Within r2SCAN, Hf$_{2}$ZrIr$_{2}$CuAl$_{3}$ (#38) is found to have a mean Bader basin volume (Hf) of 13.5 Å³, a mean Bader basin volume (Zr) of 13.5 Å³, a mean Bader basin volume (Ir) of 28.6 Å³, a mean Bader basin volume (Cu) of 24.1 Å³ and a mean Bader basin volume (Al) of 9.9 Å³. Within r²SCAN+U, FeHfF6 (Immm) is found to have a mean Bader basin volume (Fe) of 9.6 Å³, a mean Bader basin volume (Hf) of 9.8 Å³ and a mean Bader basin volume (F) of 16.5 Å³. Within r2SCAN, Ca$_{2}$MnTcN$_{4}$ (#59) is found to have a mean Bader basin volume (Ca) of 12.6 Å³, a mean Bader basin volume (Mn) of 12.2 Å³, a mean Bader basin volume (Tc) of 13.4 Å³ and a mean Bader basin volume (N) of 15.3 Å³. Within r²SCAN+rVV10, CsNaSn$_{2}$Br$_{6}$ (#146) is found to have a mean Bader basin volume (Cs) of 42.1 Å³, a mean Bader basin volume (Na) of 10.3 Å³, a mean Bader basin volume (Sn) of 24.5 Å³ and a mean Bader basin volume (Br) of 42.7 Å³. SrMg2P2 (P-3m1) was studied in r2SCAN, where its mean Bader basin volume (Sr) equals 19.4 Å³, its mean Bader basin volume (Mg) equals 6.6 Å³ and its mean Bader basin volume (P) equals 41.8 Å³. Within r2SCAN, Sc3MgIn (Cmcm) is found to have a mean Bader basin volume (Sc) of 16.9 Å³, a mean Bader basin volume (Mg) of 16.7 Å³ and a mean Bader basin volume (In) of 44.1 Å³. Within r²SCAN+rVV10, C$_{6}$H$_{16}$F$_{6}$N$_{2}$OTi (#2) is found to have a mean Bader basin volume (N) of 8.7 Å³, a mean Bader basin volume (H) of 4.5 Å³, a mean Bader basin volume (Ti) of 6.4 Å³, a mean Bader basin volume (C) of 7.8 Å³, a mean Bader basin volume (O) of 18.9 Å³ and a mean Bader basin volume (F) of 15.3 Å³. Within r2SCAN, ordered ZnSe$_{0.25}$S$_{0.75}$ (#215) is found to have a mean Bader basin volume (Zn) of 13.5 Å³, a mean Bader basin volume (Se) of 29.5 Å³ and a mean Bader basin volume (S) of 26.4 Å³.